With r2SCAN meta-GGA, we obtain for Al$_{2}$Hf$_{3}$Nb$_{3}$ [Pmmm] a Hf 5d PDOS per atom integrated over occupied states of 3.0, a normalized first moment of the occupied Hf 5d projected density of states about E$_{F}$ of -1.73 eV, a Nb 4d PDOS per atom integrated over occupied states of 4.3, a normalized first moment of the occupied Nb 4d projected density of states about E$_{F}$ of -1.55 eV, an Al 3p PDOS per atom integrated over occupied states of 2.3 and a normalized first moment of the occupied Al 3p projected density of states about E$_{F}$ of -2.38 eV.
Calculations on AsBi$_{4}$Y$_{5}$ [I4/mmm] with r2SCAN+rVV10 yield an Y 4d PDOS per atom integrated over occupied states of 1.9, a Bi 6s PDOS per atom integrated over occupied states of 1.6, a normalized first moment of the occupied Bi 6s projected density of states about E$_{F}$ of -10.81 eV, a Bi 6p PDOS per atom integrated over occupied states of 3.9, a normalized first moment of the occupied Bi 6p projected density of states about E$_{F}$ of -2.27 eV and an As 4s PDOS per atom integrated over occupied states of 1.6.